## HoTm₂YN₄ (P2/m, monoclinic)
r²SCAN results
remark: 4f levels left out
energy above the ground-state hull: 6 meV/atom
ρ: 9.56 g cm⁻³

## Eu4B4O11F2 (C2/c)
r²SCAN results
energy above the ground-state hull: 22 meV/atom
atomization energy per atom: 6.26 eV/atom
ρ: 6.52 g cm⁻³

## Ba₃In₂P₄ (C2/c, monoclinic)
r2SCAN+rVV10 results
energy above the ground-state hull: 0.0 meV/atom
atomization energy per atom: 3.93 eV/atom
ρ: 4.72 g cm⁻³

## Ag₄Mo₅O₁₇ (P1̄, triclinic)
r²SCAN results
energy above the ground-state hull: 0.0 meV/atom
atomization energy per atom: 5.06 eV/atom
ρ: 5.45 g cm⁻³

## GdBiCr₂O₈ (Imm2, orthorhombic)
r2SCAN+U results
energy above the ground-state hull: 44 meV/atom
ρ: 5.94 g cm⁻³
formation energy per atom including spin-orbit coupling: -2.141 eV/atom

## LiScVF₆ (P4₂nm, tetragonal)
r2SCAN+U results
energy above the ground-state hull: 10 meV/atom
ρ: 3.36 g cm⁻³

## C₁₀H₁₄N₄O₂ (Cc, monoclinic)
r2SCAN+rVV10 results
energy above the ground-state hull: 237 meV/atom
atomization energy per atom: 4.64 eV/atom
ρ: 1.48 g cm⁻³

## Cd7ZnTe8 (F-43m)
r2SCAN+rVV10 results
energy above the ground-state hull: 7 meV/atom
atomization energy per atom: 2.45 eV/atom
ρ: 5.76 g cm⁻³
formation energy per atom including spin-orbit coupling: -0.504 eV/atom